DFT results

Within r²SCAN, Ca2RuN3 in Cmce is found to have a field gradient Vzz (Ru) of 5.44 ×10²¹ V/m², a field gradient's asymmetry (Ru) of 0.31, a quadrupole coupling size (Ru) of 60.5 MHz and a highest NQR line (Ru) of 17.8 MHz.